First-principles data

At the a fit to the RPA's screening (on r2SCAN's bands) level, CuMg2GaS4 (I-42m) shows an inverse screening radius of 1.24 Å⁻¹.
At the a fit to the RPA's screening (on r2SCAN's bands) level, BiZn16Al15O16N16 (Cm) shows an inverse screening radius of 1.37 Å⁻¹.
According to a fit to the RPA's screening (on r2SCAN's bands), rhombohedral SrPb3S4 (R-3m) has an inverse screening radius of 1.20 Å⁻¹.
At the a fit to the RPA's screening (on r2SCAN's bands) level, rhombohedral CsNO3 (R3m) shows an inverse screening radius of 1.36 Å⁻¹.